* Ba2NiRhSi2 [P-4m2, No. 115]: r2SCAN+rVV10 logarithmic derivative of the magnetic moment with respect to volume 3.30, bulk modulus −V(∂P/∂V) 26.9 GPa